Simulation summary

ZnSnO2 (space group Cmc21, #36) by r2SCAN+rVV10 -> net moment per formula unit 0.00 μB
Pd3S8 (space group R-3) by r²SCAN -> net moment per formula unit 0.00 μB
LiAlSe2 (lithium aluminum diselenide) (space group Pna21, #33) by r²SCAN -> net moment per formula unit 0.00 μB
BaAgCu2Cl6 (space group P-1, #2) by r2SCAN+rVV10 -> net moment per formula unit 1.0 μB
NbCrRu2N4 (space group P3m1, #156) by GGA-PBEsol (remark: another spin order may be lower) -> net moment per formula unit 1.47 μB
Ag3Rh (space group P-6m2) by GGA-PBEsol (remark: doubtful) -> net moment per formula unit 0.34 μB
TbPdIn (space group P-62m) by HISS (remark: other calculations of this phase find no net moment) -> net moment per formula unit 6.38 μB
CdAsO2Cl (space group P21, #4) by HSE06+D3 -> net moment per formula unit 0.00 μB
AuTa2S4 (space group Imm2, #44) by r²SCAN -> net moment per formula unit 0.00 μB
Ti5CrSe6 (space group P-31m, #162) by PBEsol+SOC (remark: another spin order may be lower) -> net moment per formula unit 1.69 μB
ZnMn2O4 (zinc manganese oxide) (space group I41/amd, #141) by LAK (remark: in its own antiferromagnetic order) -> net moment per formula unit 0.00 μB
WMn2Ga (space group Fm-3m, #225) by LDA -> net moment per formula unit 0.79 μB
PbPtO3 (space group Fd-3m, #227) by r²SCAN -> net moment per formula unit 0.00 μB
LuFeTeO6 (space group P-31c, #163) by r2SCAN+U -> net moment per formula unit 0.00 μB
NbMnC (space group Pnc2, #30) by GGA-PBEsol (remark: another spin order may be lower) -> net moment per formula unit 1.37 μB
W31Cd (space group Fm-3m) by r²SCAN -> net moment per formula unit 0.00 μB